Computed values

| Formula | Symmetry | System | Theory | Calculated band gap [eV] |
|---|---|---|---|---|
| orthorhombic ReRu<sub>3</sub>Co<sub>2</sub> | Amm2 | at the lattice parameters of MnRu<sub>3</sub>Co<sub>2</sub> | PBEsol | 0.0 |
| monoclinic C<sub>11</sub>H<sub>11</sub>NO<sub>5</sub>Zn | P2<sub>1</sub> | - | HSE06 | 5.1 |
| orthorhombic In<sub>4</sub>N<sub>2</sub>AsSb | Pmm2 | - | vdW-DF | 0.0 |
| triclinic Ba<sub>8</sub>Sr<sub>2</sub>In | P-1 | - | r2SCAN | 0.0 |
| monoclinic Mn<sub>3</sub>SnO<sub>6</sub> | Pc | - | HSE06 | 2.0 |
| tetragonal Zr<sub>2</sub>AuAl<sub>2</sub> | P4/mbm | (100) surface plane, 9.8 Å thick layer | PBEsol | 0.0 |
| monoclinic SrGa<sub>4</sub>O<sub>7</sub> | C2/c | +0.8% [001] uniaxial strain | N12-SX | 4.6 |
| triclinic Mn<sub>3</sub>Pd<sub>6</sub>Zn | P-1 | - | r2SCAN | 0.0 |